First-principles data

With r2SCAN meta-GGA, we obtain for Nd(SO4)Cl (space group P2_1/c) an average electron effective mass of 1.50 m₀.

Calculations on InAuSb2 (space group Pmm2) with PET-OMAD-S (machine-learned potential) (remark: doubtful: the cells may differ in a second way, such as a distortion that only some of them made, so their differences needn't come from the stated change) yield a lowest ω_opt(Γ) (< 0 if imaginary) of 38.12 1/cm.

With r2SCAN+SOC, we obtain for HfZrCo (space group Fmmm) an orbital moment per Co atom (M ∥ a) of 0.046 μB.

Calculations on LaAg3Al2 (space group P6/mmm) with r2SCAN meta-GGA yield a bare Drude plasma energy of 4.49 eV, a minimum unscreened ħω_p over polarizations of 4.04 eV, a lowest plasmon energy ħω_pl of 10.47 eV, a −Re(ε)/Im(ε) at a wavelength of 633 nm of 0.35, a solar absorptance αs (opaque) of 39 % and a visible light transmittance of a 10 nm film of 32 %.

With DFT (PBEsol), we obtain for Ni2SiGe (space group Fm-3m) an electronic DOS in a window of about ±0.2 eV centered on the Fermi energy of 0.403 states/eV per atom and a Fermi-surface average of vF of 6.354 10⁵ m/s.

With HSE06 hybrid DFT, we obtain for the (Lu_Hf + Ti_Hf) complex in monoclinic HfO2 a pair binding energy (energy released on pairing) for Lu_Hf^{•} + Ti_Hf^{•} ⇌ (Lu_Hf–Ti_Hf)^{••} of 0.09 eV, a pair binding energy (energy released on pairing) for Lu_Hf^{×} + Ti_Hf^{•} ⇌ (Lu_Hf–Ti_Hf)^{•} of 0.17 eV, a pair binding energy (energy released on pairing) for Lu_Hf^{×} + Ti_Hf^{×} ⇌ (Lu_Hf–Ti_Hf)^{×} of 0.17 eV, a pair binding energy (energy released on pairing) for Lu_Hf′ + Ti_Hf^{×} ⇌ (Lu_Hf–Ti_Hf)′ of 0.16 eV, a pair binding energy (energy released on pairing) for Lu_Hf′ + Ti_Hf′ ⇌ (Lu_Hf–Ti_Hf)′′ of -0.16 eV and a pair binding energy (energy released on pairing) for Lu_Hf′ + Ti_Hf′′ ⇌ (Lu_Hf–Ti_Hf)′′′ of -0.38 eV.

With HSE06 hybrid DFT, we obtain for ordered Sn0.5Ge0.5Te (space group R3m) a minimum vertical separation between the two lowest conduction bands near the CBM (HSE06, up to 5 eV) of 0.18 eV.

Calculations on C22H20CuN4O6 (space group P-1) with r2SCAN+rVV10 yield an elastic tensor component C44 of 3.3 GPa, an elastic tensor component C55 of 9.0 GPa, an elastic tensor component C66 of 21.5 GPa, an elastic tensor component C14 of 0.8 GPa, an elastic tensor component C15 of 2.7 GPa and an elastic tensor component C16 of -0.5 GPa.

With r2SCAN with HSE06 band edges, we obtain for a H_i center in SrY2O4 (space group Cmcm) (at the defect's most favorable μ limit) a charge-state +1 formation energy (EF at the VB maximum) of -2.13 eV and a charge-state -1 formation energy (EF at the VB maximum) of 5.80 eV.

Calculations on HfZr2Co2Pd2As4 (space group Pm) with r2SCAN meta-GGA yield an average net Bader charge per Hf atom of 1.74 e, an average net Bader charge per Zr atom of 1.63 e, an average net Bader charge per Co atom of -0.19 e, an average net Bader charge per Pd atom of -0.50 e and an average net Bader charge per As atom of -0.90 e.

With r2SCAN+rVV10 shifted to the HSE06 gap, we obtain for Ba3Bi4 (space group Fdd2) a refractive index na at 589 nm of 3.09, a RI at 589 nm (along b) of 3.52 and a c-axis refractive index at 589 nm of 3.36.

Calculations on holes in ordered Mg0.2Cd0.8Te (space group R3m) with HSE06+SOC yield a Seebeck coefficient S at T = 300 K and doping concentration 1e+18 cm⁻³ of 435 μV K⁻¹, a Seebeck coefficient S at T = 300 K and doping concentration 1e+19 cm⁻³ of 246 μV K⁻¹ and a Seebeck coefficient S at T = 300 K and doping concentration 1e+20 cm⁻³ of 92 μV K⁻¹.